Computed values

Q: What does DFT (r2SCAN) give for CoN2Ta [No. 166]?
A: The unit-cell volume (hexagonal axes, Z = 3) is 120.0 Å³ and the volume per atom is 10.00 Å³.

Q: What does r2SCAN+rVV10 give for AsCaSbSrZn [No. 36]?
A: The unit-cell volume is 560.2 Å³ and the number of atoms in the cell is 20.

Task: estimate the rVV10 result for GaInS2 [No. 160].
Answer: unit-cell volume (hexagonal axes) 593.4 Å³ and number of formula units Z 6

Q: What does vdW-DF-C09 give for Ni4GeSi3 [R3]?
A: The unit-cell volume (hexagonal axes, 24 atoms) is 282.0 Å³.

Task: estimate the GFN1-xTB (tight binding) result for InAl2As3 [P3m1].
Answer: unit-cell volume (Z = 1) 138.8 Å³

Task: estimate the DFT-PBE result for CHfN2Zr2 [No. 156].
Answer: unit-cell volume (Z = 1) 74.21 Å³

Task: estimate the DFT-PBEsol result for Be4InIr [No. 216].
Answer: unit-cell volume 253.3 Å³, number of atoms in the cell 24 and volume per atom 10.56 Å³

Task: estimate the DFT (r2SCAN) result for Cl6LiSc2 [No. 136].
Answer: unit-cell volume 407.5 Å³, number of formula units Z 2 and volume per atom 22.64 Å³

Task: estimate the DFT-PBEsol result for BiCu3P [No. 25].
Answer: unit-cell volume 87.64 Å³, number of atoms in the cell 5 and volume per atom 17.53 Å³

Q: What does rVV10 give for C12H12Br2Cl2CuN2 [No. 2]?
A: The unit-cell volume (Z = 1) is 368.9 Å³.

Q: What does DFT (r2SCAN) give for Ga3Y5 [No. 193]?
A: The unit-cell volume is 424.6 Å³, the number of formula units Z is 2 and the volume per atom is 26.54 Å³.

Q: What does hybrid DFT (HSE06) give for As2CdRb2Zn [No. 187]?
A: The unit-cell volume is 185.8 Å³, the number of atoms in the cell is 6 and the volume per atom is 30.97 Å³.